DFT results

Within DFT-r2SCAN, GeIrS in P21/c, monoclinic is found to have a nearest neighbours (Ge–Ir) of 2.39 Å and a nearest neighbours (Ge–S) of 2.39 Å.

Within r2SCAN+U, Ba3MnHf2O9 in P-3m1 is found to have a nearest neighbours (Mn–O) of 1.95 Å, a nearest neighbours (Hf–O) of 2.07 Å and a nearest neighbours (Ba–O) of 2.86 Å.

Zn2AlO2N in Cmc21, orthorhombic was studied in DFT-r2SCAN, where its nearest neighbours (Al–O) equals 1.81 Å, its nearest neighbours (Al–N) equals 1.84 Å and its nearest neighbours (Zn–N) equals 1.95 Å.

Ag4Al5 in C2/m, monoclinic was studied in DFT-r2SCAN, where its nearest neighbours (Ag–Al) equals 2.73 Å and its nearest neighbours (Al–Al) equals 2.81 Å.

Within DFT-r2SCAN, Ti4FeCo3 in P4/mmm is found to have a nearest neighbours (Ti–Co) of 2.58 Å and a nearest neighbours (Ti–Fe) of 2.58 Å.

La2Mg4RuPd in Amm2, orthorhombic was studied in DFT-r2SCAN, where its nearest neighbours (La–Ru) equals 2.39 Å, its nearest neighbours (Mg–Ru) equals 2.76 Å, its nearest neighbours (Mg–Pd) equals 2.79 Å and its nearest neighbours (La–Pd) equals 2.87 Å.

TlIn2GaF6 in R-3, rhombohedral was studied in DFT-r2SCAN, where its nearest neighbours (Ga–F) equals 1.91 Å, its nearest neighbours (In–F) equals 2.48 Å and its nearest neighbours (Tl–F) equals 2.84 Å.

Within DFT-r2SCAN, La3Sc in C2/m, monoclinic is found to have a nearest neighbours (La–La) of 3.46 Å and a nearest neighbours (La–Sc) of 3.56 Å.

Y5Pt3 in P63/mcm, hexagonal was studied in DFT-r2SCAN, where its nearest neighbours (Y–Pt) equals 2.92 Å.

Within DFT-r2SCAN, LaP6N12H4 in Aem2, orthorhombic is found to have a nearest neighbours (N–H) of 1.02 Å, a nearest neighbours (P–N) of 1.59 Å and a nearest neighbours (La–N) of 2.59 Å.

VPd2Pt in I4/mmm was studied in DFT-r2SCAN, where its nearest neighbours (Pd–Pd) equals 2.71 Å and its nearest neighbours (V–Pt) equals 2.71 Å.

Within r2SCAN+rVV10, RhGeTe3 in R-3, rhombohedral is found to have a nearest neighbours (Ge–Ge) of 2.38 Å, a nearest neighbours (Ge–Te) of 2.61 Å and a nearest neighbours (Rh–Te) of 2.68 Å.

Rb2TlScF6 in R-3, rhombohedral was studied in DFT-r2SCAN, where its nearest neighbours (Sc–F) equals 2.02 Å, its nearest neighbours (Tl–F) equals 2.70 Å and its nearest neighbours (Rb–F) equals 2.81 Å.

CsRbGd2S4 in P-6m2, hexagonal was studied in r2SCAN+rVV10, where its nearest neighbours (Gd–S) equals 2.79 Å, its nearest neighbours (Rb–S) equals 3.31 Å and its nearest neighbours (Cs–S) equals 3.46 Å.

LaAgGa3 in I4mm, tetragonal was studied in DFT-r2SCAN, where its nearest neighbours (Ag–Ga) equals 2.53 Å and its nearest neighbours (La–Ga) equals 3.26 Å.

Within DFT-r2SCAN, Na4ThW4O16 in I41/a, tetragonal is found to have a nearest neighbours (W–O) of 1.75 Å, a nearest neighbours (Na–O) of 2.33 Å and a nearest neighbours (Th–O) of 2.41 Å.